We ran PET-OMat-S (machine-learned potential) on Fe6CoNi3 in Amm2 and found that its polycrystalline shear modulus in the Voigt-Reuss-Hill approximation is 42.01 GPa, its Young's modulus E in the Hill approximation is 115.8 GPa, its maximum zone-centre phonon frequency ω_max of the modelled cell is 301.9 cm-1, its Poisson's ratio (Voigt–Reuss–Hill average) is 0.378, its isotropic aggregate V_P is 5.058 km s⁻¹ and its polycrystalline shear wave velocity is 2.242 km s⁻¹.
We ran r2SCAN on PrMg2 in Fd-3m and found that its single-crystal elastic constant C11 is 58.9 GPa, its single-crystal elastic constant C12 is 29.9 GPa and its single-crystal elastic constant C44 is 26.4 GPa.